| crystal | symmetry | method | remark | result | measured |
|---|---|---|---|---|---|
| CaY5CoI10 | P1 | r2SCAN+U+rVV10 | - | crystal density 4.85 g/cc | - |
| hexagonal BaCd₂ intermetallic | P6₃/mmc | r2SCAN | - | average volume per atom 30 Å^3/atom | - |
| ZrPd2 | I4/mmm | PET-OMAD-S (machine-learned potential) | - | bulk modulus K 153 GPa | - |
| SmHS2 | P21/m | r2SCAN | - | crystal density 4.40 g/cc; E_compound − E_competing phases -5 meV/atom | - |
| RbZn4SbAs2 | P4/nmm | r2SCAN | - | crystal density 5.34 g/cc; E_compound − E_competing phases 11 meV/atom; E_coh per atom 2.19 eV atom⁻¹ | - |
| rhombohedral Sc₂InAlN₄ (scandium indium aluminum nitride) | R3m | PBE | - | theoretical smallest direct gap 1.604 eV | - |
| orthorhombic Cs₂LiPO₄ | Cmc2₁ | r2SCAN+rVV10 | - | net spin moment 0.0 Bohr magnetons per atom | - |
| W5Mo3 | R32 | PET-OMat-S (machine-learned potential) | without LO-TO splitting | highest-frequency Γ mode without LO–TO splitting 257 cm^-1 | - |
| monoclinic Lu₄N₂Se₃ | C2/m | r2SCAN+rVV10 | - | average electron effective mass 0.77 m_0 | - |
| tetragonal EuRh₂P₂ (europium rhodium phosphide) | I4/mmm | r2SCAN | - | crystal density 7.92 g/cc; E_compound − E_competing phases 68 meV/atom; E_coh per atom 5.06 eV atom⁻¹; DOS at EF 0.54 per eV per atom | - |
| triclinic V₁₄Se₃S₃₃ | P1 | r2SCAN+rVV10 | - | crystal density 3.34 g/cc; E_compound − E_competing phases 34 meV/atom; E_coh per atom 4.44 eV atom⁻¹; DOS at EF 0.00 per eV per atom | - |
| orthorhombic TaNbP₂ (tantalum niobium phosphide) | Pmm2 | r2SCAN | - | average volume per atom 16 Å^3/atom | - |
| Tl3SbS4 | P-1 | HSE06 | - | theoretical direct band gap 2.21 eV | - |
| rhombohedral Ca₃MgCo₂Ni₆ intermetallic | R3m | the learned potential PET-OMATPES, at its own relaxed structure and not DFT's | - | volume V after geometry optimisation with a machine-learned force field 14.77 Å^3/atom; formation energy ΔEf with structures relaxed and evaluated by a machine-learned interatomic potential -0.066 eV atom⁻¹; machine-learned force field energy above the hull of competing phases at MLFF-optimised geometries 45 meV/atom | - |
| alpha-As2Te3 | C2/m | r2SCAN+D4 | - | net spin moment 0.0 Bohr magnetons per atom | - |
| 4Hb-tantalum disulphide | - | optB86b-vdW | - | crystal density 7.13 g/cc; DOS at EF 0.54 per eV per atom | TaS2 (phase not stated): density = 6.86 g/cm³ |